r2SCAN gives Zr8Bi (Cmcm) a volume of 23.4 Å³ per atom. r2SCAN gives Y2W2C3 (#12) a volume of 14.9 Å³ per atom. r²SCAN+U gives CaV4O6 (#11) a largest atomic moment of 1.77 μB, a magnetisation of 0.00 T and a lead of parallel spins over the best other order of -138 meV per magnetic atom. r²SCAN+rVV10 predicts that Cs2AgNbS4(001) (#70) has a surface ionization energy of 4.72 eV. MACE-MPA-0 (machine-learned potential) predicts that Hf5TaVC3 (#156) has a formation energy of -0.40 eV per atom. r²SCAN+rVV10 gives hexagonal Ti2GaC(0001) with a hexagonal Pd2Si(0001) overlayer a work of separation of 4.25 J/m², a shortest distance across of 2.50 Å and a contact potential of -0.27 eV. r2SCAN predicts that the P–vacancy complex (P_Si–V_O) in low quartz (silica) has a transition level above valence band (+1/0) of 4.57 eV. r²SCAN+U predicts that Sc2V2O7(001) (#2) (terminated by O over ScO, from the bulk band edges) has a surface electron affinity of 4.10 eV. r²SCAN+rVV10 predicts that Tl2SbF5 (Cmcm) has a field gradient Vzz (Sb) of -29.5 ×10²¹ V/m², a field gradient's asymmetry (Sb) of 0.05, a quadrupole coupling size (Sb) of 388 MHz and a highest NQR line (Sb) of 116 MHz. r²SCAN+rVV10 gives C14H12Cl2N2O2Os (C2/c) an electrons per atom (filled shells, C 2p) of 2.6, a band centre from the valence band top (filled shells, C 2p) of -5.24 eV, an electrons per atom (filled shells, O 2p) of 4.4, a band centre from the valence band top (filled shells, O 2p) of -6.21 eV, an electrons per atom (filled shells, Cl 3p) of 5.5 and a band centre from the valence band top (filled shells, Cl 3p) of -1.91 eV. r²SCAN+rVV10 with dielectric-dependent hybrid r²SCAN band edges gives a tetragonal InGaAs2(001) [zincblende (100)]/tetragonal CdSnP2(100) junction, lattice match 3 (remark: not checked against measurements) a valence offset (film less substrate) of 0.39 eV and a conduction offset (film less substrate) of -0.31 eV. r²SCAN+rVV10 gives Bi2Sn4Se7 (#12) an elastic constant (C11) of 63.4 GPa, an elastic constant (C12) of 7.4 GPa, an elastic constant (C13) of 21.2 GPa, an elastic constant (C22) of 132 GPa, an elastic constant (C23) of 9.0 GPa and an elastic constant (C33) of 78.6 GPa. r²SCAN+rVV10 gives the 237Np Mössbauer spectrum of NpBr3Cl (Pmma) an isomer shift against NpAl2 (Np) of 0.00 mm/s. r2SCAN predicts that Zn2OS (#122) has a formation energy of -1.24 eV per atom. r²SCAN+U+rVV10 predicts that Tl2VCl5 (#123) has a field gradient Vzz (Tl) of 4.74 ×10²¹ V/m², a field gradient's asymmetry (Tl) of 0.43, a field gradient Vzz (V) of -5.93 ×10²¹ V/m², a field gradient's asymmetry (V) of 0.00, a quadrupole coupling size (V) of 7.46 MHz and a highest NQR line (V) of 1.60 MHz. AM05 predicts that Mg4RhAg (P4/mmm) has a density of states within about 0.2 eV of the Fermi level of 0.284 states/eV per atom. r2SCAN predicts that Cu3Si on amorphous HfO2 (remark: a learned potential made the glass) has a work function of the parted electrode of 4.334 eV and a unrelaxed work of separation of 1.147 J/m². r2SCAN predicts that NbTi3Si4 (Pm) has an electron-phonon coupling constant λ of 0.353 and an electrons' mean free path at 300 K of 5.941 nm. LDA gives a (10-11)-oriented slab of aluminum diboride (AlB2) (~10 Å thick, outermost Al replaced by In) a density of states within about 0.2 eV of the Fermi level of 0.148 states/eV per atom. r²SCAN+U gives Na2CaPuCl8 (P2/m) a volume of 28.3 Å³ per atom. r²SCAN with HSE06 band edges predicts that a Cd antisite on the vanadium site in brannerite-type cadmium metavanadate (#12) (in the growth environment that most promotes this defect) has a formation energy with Fermi level at valence band top (charge +1) of 4.64 eV, a formation energy with Fermi level at valence band top (charge 0) of 5.05 eV, a formation energy with Fermi level at valence band top (charge -1) of 7.08 eV, a formation energy with Fermi level at valence band top (charge -2) of 9.38 eV and a formation energy with Fermi level at valence band top (charge -3) of 11.38 eV. r2SCAN gives Re2C (#194) an absorption of a small sphere in water (400 to 700 nm) of 6.8 μm²/μm³ and an absorption of a small sphere in water (700 to 1350 nm) of 5.3 μm²/μm³. r²SCAN+D3(BJ) predicts that a freestanding sheet of RhGaSe3 (#11) (3-layer-thick film) (remark: doubtful: differences from other cells or methods may come from unequal k-meshes, smearings or other settings) has a cleavage energy of 0.36 J/m². r2SCAN gives the (001) surface of K2Cu3(SeO3)4 (P-1) (ending in Se over 2 O) an outer atoms move out from slab middle (Se) of -0.02 Å. r²SCAN with spin–orbit coupling predicts that LaNiRhSi2 (#119) has an orbital moments (spins along c, Ni) of 0.040 μB. r²SCAN+U gives FrK2CrO4 (#121) an electron effective mass of 2.70 electron masses. r²SCAN+U predicts that AlW3O8 (P-1) has an electron effective mass of 1.90 electron masses. r2SCAN predicts that TiTaFe2 (#225) has a states at the Fermi level of 0.51 per eV per atom. r2SCAN gives Zr2TiIr2 (#71) an interband ε2 (3 eV) of 17 and an interband ε2 (5 eV) of 11. r²SCAN+rVV10 gives TaRh2Te6 (#12) an electrons per atom (filled shells, Rh 4d) of 8.3, a band centre from the Fermi level (filled shells, Rh 4d) of -2.86 eV, an electrons per atom (filled shells, Ta 5d) of 4.1, a band centre from the Fermi level (filled shells, Ta 5d) of -2.66 eV, an electrons per atom (filled shells, Te 5s) of 1.8 and a band centre from the Fermi level (filled shells, Te 5s) of -11.72 eV. r2SCAN gives Hf5C4P (#71) a density of states within about 0.2 eV of the Fermi level of 0.146 states/eV per atom, a shear modulus (Hill average) of 168.2 GPa, a Young's modulus (Hill average) of 400.4 GPa, a Poisson's ratio (Hill average) of 0.191, a longitudinal speed of sound in a polycrystal of 6.085 km/s and a transverse speed of sound in a polycrystal of 3.762 km/s. r2SCAN gives La2Au3ZnSn4 (#115) a states at Fermi level with spin-orbit coupling of 0.27 per eV per atom.